DFT results

At the HSE06 level, Ba₂TbSbO₆ (space group #225) (remark: 4f levels left out) shows a theoretical E_g of 5.66 eV.
At the HSE06 level, YCuW₂O₈ (space group #2) shows a theoretical E_g of 2.38 eV.
At the HSE06 level, Ba₂HgS₃ (space group #62) shows a theoretical E_g of 2.37 eV.
At the r²SCAN level, ordered LaP₀.₅Sb₀.₅ (space group #123) (at the lattice parameters of La₂AsSb) shows a theoretical E_g of 0.00 eV.